Simulation summary

* ZrCaSb2 (R-3m), compare: mixture: DFT-LDA LDA equilibrium volume 26.22 A^3/atom, E_form calculated within the LDA -0.877 eV/atom
* InNaFr2Cl6 (Fm-3m), compare: mixture: DFT-LDA LDA equilibrium volume 27.53 A^3/atom, E_form calculated within the LDA -1.840 eV/atom